CuZn2GaS4 in I-42m
functional: r²SCAN
highest infrared-active longitudinal optical mode frequency: 379 1/cm

Si3C in P-3m1, +2% uniaxial strain along [11-20]
functional: HSE06
theoretical E_g: 0.0 eV

Sr2BiIn3O8 in R3m
functional: r²SCAN
remark: signs depend on the cell's orientation
ionic part of the EO coefficient r33: -4.62 pm/V
ionic part of the EO coefficient r13: -1.44 pm/V
ionic part of the EO coefficient r22: -0.75 pm/V
ionic part of the EO coefficient r51: -0.56 pm/V

non-crystalline Al₀.₆₃Sr₀.₃₁Si₀.₀₆O₁.₃₇₅
functional: r²SCAN
remark: a learned potential made the glass
static relative permittivity ε_r: 9.37

non-crystalline W₀.₂₅O₀.₇₅, N_O center, avg. over sites
functional: r²SCAN
remark: the same calculation in HSE06 failed its lab check; a learned potential made the glass
(1+/0) thermodynamic transition level above the valence band edge: 2.02 eV
(0/1−) thermodynamic transition level above the valence band edge: 1.15 eV
(1+/1−) thermodynamic transition level above the valence band edge: 1.58 eV

CuIn2PSe2 in I-4m2, (116) surface, ending in Se over CuIn2P, from the bulk band edges
functional: r2SCAN+rVV10
valence band maximum below the vacuum level: 4.9 eV

orthorhombic AgBi₂SnSe₅ in Cmc2₁
functional: r2SCAN+rVV10
theoretical E_g^SOC: 0.00 eV

K4CaU3O12 in Im-3m
functional: r²SCAN
per-atom electron population of the occupied K(3p) states: 6.0
occupied K 3p band centre relative to the VBM: -11.85 eV
per-atom electron population of the occupied U(6d) states: 1.8
occupied U 6d band centre relative to the VBM: -2.97 eV
per-atom electron population of the occupied U(5f) states: 2.5
occupied U 5f band centre relative to the VBM: -1.70 eV

tetragonal BaZnSbF in P4/nmm, positive charge carriers (holes)
functional: r2SCAN+SOC
remark: The undoped crystal's own electrons and holes change the coefficient by 10 μV/K or more up to 10²⁰ per cm³ at 300 K, up to 10²⁰ at 600 K and up to 10²¹ at 900 K, and the second set's often at heavier doping and lower temperature too. Those values, of which some even have their sign reversed, hang on the overlap, and on giving electrons and holes the same relaxation time. r2SCAN can close a real gap
maximum power factor per unit relaxation time (PF/τ) at 600 K: 9.5 ×10¹⁰ W/(m K² s)
maximum power factor per unit relaxation time (PF/τ) at 900 K: 18 ×10¹⁰ W/(m K² s)

Sr2PdPt3Ge4 in P-4m2
functional: r²SCAN
imaginary part of the dielectric constant due to interband transitions at 0.5 eV: 52
imaginary part of the dielectric constant due to interband transitions at 0.75 eV: 50
imaginary part of the dielectric constant due to interband transitions at 1 eV: 48
imaginary part of the dielectric constant due to interband transitions at 1.25 eV: 27
imaginary part of the dielectric constant due to interband transitions at 1.5 eV: 23
imaginary part of the dielectric constant due to interband transitions at 2 eV: 12

triclinic AgH₃F₆ in P-1
functional: r2SCAN+rVV10
d_NN(H–F): 0.96 Å
d_NN(Ag–F): 1.90 Å

monoclinic Sr₂Au₂Sb in C2/m
functional: r2SCAN+rVV10
orbital-resolved DOS at E_F for Sr 4d (eV⁻¹ per Sr atom): 0.31
orbital-resolved DOS at E_F for Au 5d (eV⁻¹ per Au atom): 0.057
orbital-resolved DOS at E_F for Sb 5s (eV⁻¹ per Sb atom): 0.017
orbital-resolved DOS at E_F for Sb 5p (eV⁻¹ per Sb atom): 0.50

rhombohedral HgPbSTe in R3m
functional: vdW-DF2
atomic volume: 39 Å³/atom

tetragonal Y₄Ag₃Al in P4/mmm
functional: r²SCAN
electron-phonon coupling strength: 0.47
proportion of the total e-ph coupling strength λ carried by the three lowest-lying branches: 31 %
T_c: 0.45 K
anisotropic superconducting transition temperature: 0.49 K
McMillan superconducting critical temperature: 0.54 K
Allen-Dynes superconducting critical temperature: 0.55 K

cubic Rb₂PtCl₆ in Fm-3m, Va_Cl center, at the chemical potential limit most favorable to the defect
functional: r2SCAN+rVV10 with HSE06 band edges
E_form at the VBM (q = +1): -0.29 eV
E_form at the VBM (q = 0): 0.80 eV
E_form at the VBM (q = -1): 3.75 eV

cubic TiRe₂Al in Fm-3m
functional: r2SCAN, with independent particles
optical constant k of the film at 365 nm: 2.51
real part of the film's complex refractive index at 365 nm: 4.35